Computed values

CaAs (P-62m, #189) / r²SCAN / density: 3.62 g/cm³ / energy above competing phases: -43 meV/atom / cohesive energy: 3.76 eV/atom
dichlorine oxide (Cl2O) (I41/amd, #141) / r2SCAN+rVV10 / density: 2.29 g/cm³ / energy above competing phases: 290 meV/atom / cohesive energy: 1.69 eV/atom
Am2O2(CN2) (P-3m1, #164) / r²SCAN / density: 8.71 g/cm³ / energy above competing phases: -64 meV/atom / cohesive energy: 5.86 eV/atom
Rb2AgRhF6 (Fm-3m, #225) / r2SCAN+rVV10 / density: 5.15 g/cm³ / energy above competing phases: -33 meV/atom / cohesive energy: 3.89 eV/atom
Co3Mn2O6(OH)4 (Cm) / r2SCAN+rVV10 / density: 5.18 g/cm³ / energy above competing phases: 23 meV/atom / cohesive energy: 4.64 eV/atom
Li2In3 (P4/mmm, #123) / r²SCAN / density: 5.72 g/cm³ / energy above competing phases: 62 meV/atom / cohesive energy: 2.33 eV/atom / states at Fermi level: 0.32 per eV per atom
Ag4TeS7 (R3, #146) / PBEsol / density: 5.41 g/cm³ / states at Fermi level: 0.47 per eV per atom
Cs3ZnBr5 (I4/mcm) / r2SCAN+rVV10 / density: 4.23 g/cm³ / energy above competing phases: -2 meV/atom / cohesive energy: 3.04 eV/atom
Sr4FeO5 (Pmn21) / r2SCAN+U / density: 5.02 g/cm³ / energy above competing phases: 40 meV/atom
Ac2Hg2InGa5 (P-4m2, #115) / r²SCAN / density: 9.34 g/cm³ / cohesive energy: 2.97 eV/atom / states at Fermi level: 0.151 per eV per atom
TaReO6 (R-3, #148) / r²SCAN / density: 7.25 g/cm³ / cohesive energy: 6.31 eV/atom
antiperovskite FeNi3N / PBE / density: 7.69 g/cm³ / energy above competing phases: 200 meV/atom / cohesive energy: 4.76 eV/atom / states at Fermi level: 1.45 per eV per atom
Pr3Pt3Bi4 (I-43d) / r²SCAN / density: 11.65 g/cm³ / energy above competing phases: 61 meV/atom / states at Fermi level: 0.67 per eV per atom
CsPS3 (C2221) / r2SCAN+rVV10 / density: 3.03 g/cm³ / cohesive energy: 3.54 eV/atom
B2 barium telluride / r²SCAN / density: 5.76 g/cm³ / energy above competing phases: 171 meV/atom / cohesive energy: 4.10 eV/atom; vs observed: BaTe (Fm-3m): cohesive energy 707 kJ/mol, or 3.66 eV per atom (heats of formation); BaTe (phase not stated): density 5.13 g/cm³ (cubic)
Bi3IrBr2 (Cmcm, #63) / PBE / density: 8.24 g/cm³ / energy above competing phases: 14 meV/atom / cohesive energy: 3.29 eV/atom / states at Fermi level: 0.42 per eV per atom